{"compound": "monoclinic MgPbSn4Se6", "space_group": "No. 10", "system": "+2.4% shear, axes [001] and [010]", "method": "SevenNet-l3i5 (machine-learned potential)", "remark": "without LO-TO splitting", "ω_max(Γ) [cm-1]": 193}
{"compound": "BaBe(PO4)F", "space_group": "Cc", "method": "r2SCAN", "conduction-band Fröhlich electron–phonon coupling constant": 3.63, "binding energy of the electron polaron [meV]": 169, "polaron effective mass m*p (electron) [m_e]": 1.1, "average energy of the polar longitudinal-optic modes [meV]": 44}
{"compound": "orthorhombic Ti2Nb2CN3", "space_group": "No. 38", "method": "MACE-MPA-0 (machine-learned potential)", "mean atomic volume [Å³/atom]": 11}
{"compound": "monoclinic CoMn2Br6", "space_group": "No. 12", "method": "r2SCAN+U+rVV10", "average net Bader charge per Co atom [e]": 1.15, "average net Bader charge per Mn atom [e]": 1.36, "average net Bader charge per Br atom [e]": -0.64}